Computed values

NbIr₃ in Pm3̄m | PET-OMAD-S (machine-learned potential) (remark: without LO-TO splitting) | top optical phonon 164 cm⁻¹
GaSe with Zn impurities at 10^17.6 cm⁻³, grown at 900 °C under conditions corresponding to 1 on a scale from anion-poor (0) to anion-rich (1) | VASP (PBEsol with hybrid band edges) (remark: in holes, at the solubility limit) | log10 of the doping limit per cm³ 15.69
NaAu₂ in Fd3̄m | r2SCAN meta-GGA | energy of formation -0.4 eV per atom
Rb₂Tl₅Br₇ in Immm | r2SCAN+rVV10 | net moment 0.0 μB per atom